We ran r²SCAN on HfPd9Ag2 (space group P4/mmm) and found that its Re(ε) at 633 nm is -5.8 and its ε_2 at 633 nm is 20.